Calculations on HfTiN (Cmmm) with r2SCAN yield a density of 9.64 g/cm³, a cohesive energy of 6.67 eV/atom and a states at Fermi level of 0.42 per eV per atom.